With r²SCAN+D4, we obtain for trigonal TeS2 (space group P-3m1, No. 164) a magnetic moment per formula unit of 0.00 μB.
With TASK, we obtain for orthorhombic Fe2CoNi (space group F222, No. 22) (remark: another spin order may be lower) a magnetic moment per formula unit of 8.17 μB.
With r²SCAN+U, we obtain for FeHAs2O7 (space group P1) a magnetic moment per formula unit of 0.00 μB.
Calculations on tetragonal Zr5V2H13 (space group I-4m2, No. 119) with r2SCAN yield a magnetic moment per formula unit of 0.00 μB.
With r2SCAN, we obtain for orthorhombic ScNi2B2 (space group Cmmm, No. 65) a magnetic moment per formula unit of 0.00 μB.
With r2SCAN, we obtain for orthorhombic NaZn2ScS4 (space group Pmn2_1, No. 31) a magnetic moment per formula unit of 0.00 μB.
Calculations on rhombohedral LuCo3 (space group R-3m, No. 166) with rev-vdW-DF2 yield a magnetic moment per formula unit of 3.58 μB.
With r²SCAN+rVV10, we obtain for tetragonal Sr8Sb4OF2 (space group I4/mmm, No. 139) a magnetic moment per formula unit of 0.00 μB.
Calculations on orthorhombic HfCo (space group Pnma, No. 62) with r2SCAN yield a magnetic moment per formula unit of 0.00 μB.
Calculations on tetragonal Sr2AuTaO6 (space group I4/m, No. 87) with r2SCAN yield a magnetic moment per formula unit of 0.00 μB.
With BLYP, we obtain for Co7AgCuSn3 (space group Imm2) (remark: another spin order may be lower) a magnetic moment per formula unit of 8.43 μB.
With r2SCAN, we obtain for trigonal Sc3SiS2 (space group P-3m1, No. 164) a magnetic moment per formula unit of 0.00 μB.
With r2SCAN, we obtain for Zr2ZnIn3 (space group Cmmm) a magnetic moment per formula unit of 0.00 μB.
Calculations on orthorhombic Os6Be4Si5 (space group Fmmm, No. 69) with r2SCAN yield a magnetic moment per formula unit of 0.00 μB.
With r²SCAN+rVV10, we obtain for KSiBO4 (space group R-3m) a magnetic moment per formula unit of 0.00 μB.
Calculations on rhombohedral K4CuP2 (space group R-3m, No. 166) with HSE06 (remark: another spin order may be lower) yield a magnetic moment per formula unit of 1.00 μB.
Calculations on CaCdPb (space group P63mc) with PBE yield a magnetic moment per formula unit of 0.00 μB.
With r²SCAN+U, we obtain for monoclinic BaYFe4O7 (space group P2_1, No. 4) a magnetic moment per formula unit of 1.00 μB.
With r²SCAN+rVV10, we obtain for monoclinic Au3F8 (space group P2_1/c, No. 14) a magnetic moment per formula unit of 1.00 μB.
With LAK, we obtain for Cs3FeO4 (space group I4/mmm) (remark: another spin order may be lower) a magnetic moment per formula unit of 5.00 μB.
With PBE, we obtain for rhombohedral Sr2Ni6Au3 (space group R-3c, No. 167) (remark: another spin order may be lower) a magnetic moment per formula unit of 2.61 μB.
With LDA, we obtain for rhombohedral YFeO3 (space group R-3c, No. 167) (remark: other calculations of this phase find no net moment) a magnetic moment per formula unit of 3.44 μB.
With r2SCAN, we obtain for RhIrP (space group Pnma) a magnetic moment per formula unit of 0.00 μB.
Calculations on hexagonal LiMgNiZn3 (space group P6_3mc, No. 186) with HSE06 yield a magnetic moment per formula unit of 0.00 μB.